Computed values

At the r²SCAN level, WFe2B2 (Cmmm, #65) shows a volume of the conventional unit cell (Z = 2) of 96.10 Å³ and a volume per atom of 9.610 Å³.